DFT results

Task: estimate the SevenNet-0 (machine-learned potential) result for ZrHfO (P3m1, no. 156).
Answer: cell volume 45.33 Å³ and number of formula units Z 1